Simulation summary

Compound; Symmetry; System; Method; Remark; Result
Ag₅In; C2/m; -; r2SCAN; -; "average volume of silver atoms by Bader partitioning 18.0 Å³; average volume of indium atoms by Bader partitioning 18.1 Å³"
ethylene glycol (C₂H₆O₂); -; -; r2SCAN+rVV10; -; "energy above the convex hull 157 meV atom⁻¹; cohesive energy (E_coh) 4.06 eV/atom; theoretical density 1.40 g cm⁻³"
Ho(SeO₃)F; P2₁/c; temp. 300 K; r2SCAN; -; "third- to second-order force ratio F3/F2 in percent at classical thermal displacements 15; percent of heat-carrying phonon scattering due to four-phonon processes 6; percentage of lattice thermal conductivity from wave-like tunnelling 10"
TiNb4C4; I4/m; (001) surface; PBEsol; -; surface energy 2.02 J m-2
PdAgZn₂; P4/mmm; -; r2SCAN; -; "bare Drude plasma energy 8.55 eV; lowest of the three principal unscreened plasma energies 8.39 eV; localised surface plasmon Q factor (−ε1/ε2) for 633 nm light 5.3; fraction of incident sunlight absorbed by an opaque specimen 17 %; luminous transmittance T_lum for a 10 nm thin film 60 %; width of the hyperbolic region 0.00 eV"
Tl₂Pt₂O₇; Fd-3m; -; r2SCAN + SOC; -; "magnitude of the valence-band spin splitting 0.00 meV; valence-band linear Rashba/Dresselhaus spin-splitting coefficient 0.00 eV Å; magnitude of the conduction-band spin splitting 0.00 meV; spin-splitting coefficient αCB 0.00 eV Å"
hexagonal perovskite barium vanadium sulfide; -; (10-10)-oriented surface, BaS termination above 2 S; r2SCAN; -; sphere-integrated magnetisation of the outermost vanadium atoms 1.13 μB
Ti₄Fe₅Ga; P4/mmm; -; HSE06; doubtful: it includes the strain energy of another functional's geometry; formation energy from the elements 0.06 eV/atom
scheelite dysprosium vanadate; -; temp. 600 K; r2SCAN; -; "50% quantile of the κL-weighted phonon frequency distribution 65 cm^-1; 90% quantile of the κL-weighted phonon frequency distribution 292 cm^-1"
YAg₂InO₄; P-3m1; -; r2SCAN; -; "shear modulus 30.1 GPa; Young's modulus 83.4 GPa; Poisson's ratio (μ) 0.38; theoretical density 6.41 g cm⁻³; bulk modulus (K) 116 GPa; universal anisotropy 5.9"
Mg₆SeS₅; C2/m; N_S defect, 4g site at (0, 0.33, 0), under growth conditions most favorable to the defect; r2SCAN with HSE06 band edges; -; defect formation energy at mid-gap 1.01 eV
Ti₃GeC; Cmcm; -; PBEsol+DMFT at 600 K with a fixed double counting, paramagnetic; -; "band gap of the paramagnetic state from DMFT 0.0 eV; mass enhancement m*/m from DFT+DMFT 1.17; linear specific-heat coefficient γ (DMFT, per f.u.) 9.1 mJ/(mol K²); max. local √⟨m_z²⟩ (DMFT) 1.60 μB; max. long-lived local moment mz (DMFT, PM phase) 0.10 μB"
Al2GeS; I-42d; at 300 K; r2SCAN; -; "median mean free path (MFP) of heat-conducting phonons 150 nm; median group velocity vg of the heat carriers 3.1 km/s; κ-weighted median phonon relaxation time 47 ps"
LiBaScBr₆; P-31c; -; r2SCAN+rVV10; -; highest pure quadrupole resonance frequency of bromine 45.0 MHz
ε-zinc hydroxide; -; -; r2SCAN; -; "electron–LO-phonon coupling constant αe 2.05; polaronic binding energy of a conduction electron 123 meV; polaron effective mass m*p (electron) 0.64 m_e; hole polaron coupling constant (Froehlich alpha) 6.19; mean energy of the longitudinal polar phonons 58 meV"
Ba4InTaO8; Cmmm; -; r2SCAN; -; "Vzz(In) -10.8 ×10²¹ V/m²; EFG asymmetry parameter η at the In site 0.05; size of the In NMR quadrupolar coupling CQ 201 MHz; highest pure quadrupole resonance frequency of indium 33.5 MHz; Vzz(Ta) 3.48 ×10²¹ V/m²; EFG asymmetry parameter η at the Ta site 0.56"
Ni₃Ge₂S₂; R-3m; -; r2SCAN; -; "CIELAB lightness L* 76; a* coordinate in CIELAB color space 1; colour coordinate b* 3; chroma C* 4"
Ba₂AuGa₂; C2/c; -; r2SCAN; -; volume 29.0 Å3/atom
Ti₂GaN; R-3m; shear strain of +0.75% between the [1-100] and [0001] directions; r2SCAN; -; "density of states within about 0.2 eV of the Fermi energy 0.404 states/eV per atom; Fermi-surface average of vF 3.558 10⁵ m/s; strain energy 0.230 meV atom⁻¹; shear stress 0.761 GPa"
C₁₉H₂₄N₄O₂; P1; -; r2SCAN+rVV10; -; "elastic constant C45 0.8 GPa; elastic constant C46 -1.3 GPa; elastic constant C56 -2.4 GPa"
SrB₂MnO₆; R-3; parallel spins; WC; -; calculated VBM–CBM gap 1.77 eV
Cs₃AgAl₄O₈; Cmcm; -; r2SCAN; -; r2SCAN Boltzmann-transport lattice thermal conductivity κl along the best-conducting direction at 300 K 4.24 W/mK
glassy 67.9SnO₂–13.1In₂O₃–13.1ZnO–6Ga₂O₃ (mol%); -; -; r2SCAN+rVV10; "a learned potential made the glass; this method failed its lab check; its conductivities tend to be low"; "Allen–Feldman thermal conductivity κAF at T = 100 K 0.443 W/mK; Allen–Feldman thermal conductivity κAF at T = 150 K 0.593 W/mK; Allen–Feldman thermal conductivity κAF at T = 200 K 0.697 W/mK; Allen–Feldman thermal conductivity κAF at T = 250 K 0.770 W/mK; Allen–Feldman thermal conductivity κAF at T = 400 K 0.883 W/mK; Allen–Feldman thermal conductivity κAF at T = 500 K 0.917 W/mK"
Li2Fe(HPO4)(PO4); P21; -; r2SCAN+U shifted to the HSE06 gap; -; "long-wavelength index of refraction 1.72; ion-clamped dielectric constant 2.95; index of refraction n for 589 nm light 1.75; optical birefringence (λ → ∞) 0.024; optical birefringence at 589 nm 0.029; Abbe value 25"